DFT results

Co3Fe3Mn in Fmm2, no. 42 by r2SCAN (remark: another spin order may be lower) → magnetic moment per formula unit 17.19 μB
CdPtZr6 in Pm-3, no. 200 by r2SCAN → total magnetic moment per formula unit 0.00 μB
BaO6Pa2 in P-3m1, no. 164 by r2SCAN → magnetic moment 0.00 μB/formula unit
AgAs2O7V in P-1, no. 2 by r2SCAN (remark: another spin order may be lower) → total magnetic moment per formula unit 2.00 Bohr magnetons
GeTeZr in I4/mmm, no. 139 by r2SCAN → total magnetic moment per formula unit 0.00 Bohr magnetons
La2CH2 in P-3m1, no. 164 by r2SCAN → net moment 0.00 μB/formula unit
Rh3YZn2 in P6/mmm, no. 191 by r2SCAN → total magnetization 0.00 μB per formula unit
W2Ir3Co3 in Pm by r2SCAN (remark: other calculations of this phase find no net moment) → total magnetic moment 3.28 μB/formula unit
LiNd2RuO6 in P21/c by r2SCAN (remark: 4f moments left out) → total magnetic moment per formula unit 0.00 Bohr magnetons
IrO12RuSr8 in R-3, no. 148 by r2SCAN (remark: another spin order may be lower) → magnetic moment 2.99 μB per formula unit
MnS in R-3m by revPBE+U → net moment per formula unit 0.00 μB
NbS6V2 in P-31m, no. 162 by revTPSS (remark: another spin order may be lower) → total magnetization 2.35 μB per formula unit
Cd3Hf4Mg5O16 in C2, no. 5 by r2SCAN → magnetic moment per formula unit 0.00 μB
Al2Te5 in C2/m by r2SCAN+rVV10 → total spin moment per formula unit 0.00 μB
Gd2LiRu in Fm-3m, no. 225 by r2SCAN → net magnetic moment 14.69 μB/formula unit
IrLi2Si3 in P63/mmc, no. 194 by r2SCAN → total magnetic moment per formula unit 0.00 μB